Computed values

Compound; Symmetry; Functional; Result
AlInS3; R32, rhombohedral; PBE; "unit-cell volume (hexagonal axes) 603.8 Å³; number of formula units Z 6"
Zn2Si2BN5; C2; r²SCAN; "unit-cell volume 184.2 Å³; number of atoms in the cell 20"
Al2Ga2As3Sb; Amm2; r²SCAN; "conventional cell volume (16 atoms) 389.8 Å³; volume per atom 24.36 Å³"
RhLiNa2H6; Fm-3m, cubic; r²SCAN+D3(BJ)-ATM; "cell volume V 365.4 Å³; number of atoms in the cell 40; volume per atom 9.134 Å³"